Simulation summary

We ran r²SCAN on Ni₂Co₄V (P1, no. 1) and found that its E_above_hull is 83 meV atom⁻¹, its cohesion energy is 4.71 eV atom⁻¹, its N(E_F) is 0.84 per eV per atom, its band value of the electronic specific heat coefficient is 13.93 mJ/(mol K²) and its theoretical density is 8.79 g cm⁻³.
When Ag3RhF7 (Cm) is calculated with r²SCAN, the E_above_hull is 21 meV atom⁻¹, the cohesion energy is 3.30 eV atom⁻¹, the N(E_F) is 0.57 per eV per atom, the band value of the electronic specific heat coefficient is 14.9 mJ/(mol K²) and the theoretical density is 6.06 g cm⁻³.
When GaO (gallium monoxide) (P4₁2₁2, no. 92) is calculated with r²SCAN, the heat capacity at constant volume (50 K) is 7.6 J/(mol K), the heat capacity at constant volume (100 K) is 18.4 J/(mol K), the heat capacity at constant volume (200 K) is 31.8 J/(mol K), the heat capacity at constant volume (298 K) is 38.8 J/(mol K), the heat capacity at constant volume (600 K) is 46.4 J/(mol K) and the heat capacity at constant volume (1000 K) is 48.6 J/(mol K).
We ran PBEsol+DMFT on NiPdP(100) (P4/nmm, no. 129) (14.3 Å thick film) and found that its Sommerfeld coefficient γ is 3.894 mJ/(mol K²).
When Cu2MgIn2S5 (Cm) is calculated with r²SCAN, the entropy of lattice vibrations at 50 K is 42 J/(mol K), the entropy of lattice vibrations at 100 K is 112 J/(mol K), the entropy of lattice vibrations at 200 K is 232 J/(mol K), the entropy of lattice vibrations at 298 K is 318 J/(mol K), the entropy of lattice vibrations at 600 K is 484 J/(mol K) and the entropy of lattice vibrations at 1000 K is 609 J/(mol K).
We ran r²SCAN on ZnSr₂Ge₂O₇ (P4̄2₁m, no. 113) and found that its heat capacity at constant volume (50 K) is 53 J/(mol K), its heat capacity at constant volume (100 K) is 118 J/(mol K), its heat capacity at constant volume (200 K) is 192 J/(mol K), its heat capacity at constant volume (298 K) is 232 J/(mol K), its heat capacity at constant volume (600 K) is 277 J/(mol K) and its heat capacity at constant volume (1000 K) is 290 J/(mol K).
We ran r²SCAN on GaInPAs (Pmm2, no. 25) and found that its lowest q = 0 optical phonon frequency ν_opt (minus sign if imaginary) is 69.97 cm^-1, its mean linear thermal expansivity at 300 K is 5.488 ×10⁻⁶ K⁻¹, its Grüneisen parameter at 300 K is 0.736, its C_p at 300 K is 91.88 J/(mol K) and its entropy S at T = 298.15 K is 128.32 J/(mol K).
When Pb2CuO4 (I4/mmm) is calculated with PBEsol+DMFT, the Sommerfeld coefficient γ is 5.803 mJ/(mol K²).
When Al₃NiLuLa₂Ge₂ (Amm2, no. 38) (ε_[010] = +1%, uniaxial) is calculated with PBEsol+DMFT, the Sommerfeld coefficient γ is 10.917 mJ/(mol K²).
We ran r²SCAN on Ru₂NiV (P4/mmm, no. 123) and found that its E_above_hull is 26 meV atom⁻¹, its cohesion energy is 5.66 eV atom⁻¹, its N(E_F) is 0.90 per eV per atom, its band value of the electronic specific heat coefficient is 8.44 mJ/(mol K²) and its theoretical density is 10.3 g cm⁻³.
We ran r²SCAN on Cu₂SrGeP (I4mm, no. 107) and found that its E_above_hull is 35 meV atom⁻¹, its cohesion energy is 3.91 eV atom⁻¹, its N(E_F) is 0.23 per eV per atom, its band value of the electronic specific heat coefficient is 2.75 mJ/(mol K²) and its theoretical density is 6.06 g cm⁻³.
When ScLaGe₂ (Pnma, no. 62) is calculated with r²SCAN, the E_above_hull is 78 meV atom⁻¹, the cohesion energy is 4.79 eV atom⁻¹, the N(E_F) is 0.60 per eV per atom, the band value of the electronic specific heat coefficient is 5.60 mJ/(mol K²) and the theoretical density is 5.83 g cm⁻³.